{"formula": "hexagonal Ca1 Pd1 Te1", "sg": "P-6m2", "xc": "DFT-PBEsol", "minimum optical phonon frequency ω_min at the Γ point (imaginary modes negative) [1/cm]": 43.70, "phonon-induced electrical resistivity parallel to the basal plane at 300 K [μΩ-cm]": 78.28, "e-ph resistivity at 300 K (I ∥ c) [μΩ-cm]": 69.15, "e-ph coupling constant": 0.309, "mean free path of electrons at 300 K [nm]": 6.846}
{"formula": "rhombohedral Ca1 Mg1 Te2", "sg": "R-3m", "xc": "DFT (LDA)", "minimum optical phonon frequency ω_min at the Γ point (imaginary modes negative) [1/cm]": 85.97}